Simulation summary

r2SCAN predicts that the Ti₃Au/Cd₂SeTe(110) metal-semiconductor junction has an interface energy of 0.42 J/m².

r2SCAN+U gives vanadium monoxide (Pmmn) a rms displacement at 298 K (V, a) of 0.056 Å, a rms displacement at 298 K (V, b) of 0.059 Å, a rms displacement at 298 K (V, c) of 0.061 Å, a rms displacement at 298 K (O, a) of 0.066 Å, a rms displacement at 298 K (O, b) of 0.067 Å and a rms displacement at 298 K (O, c) of 0.068 Å.